Computed values

| formula | symmetry | method | vibrational free energy (50 K) [meV/atom] | vibrational free energy (100 K) [meV/atom] | vibrational free energy (298 K) [meV/atom] | vibrational free energy (600 K) [meV/atom] | vibrational free energy (1000 K) [meV/atom] |
|---|---|---|---|---|---|---|---|
| orthorhombic Ba2BiMnS5 (barium bismuth manganese sulfide) | No. 36 | r2SCAN+rVV10 | 28 | 23 | -34 | -180 | -432 |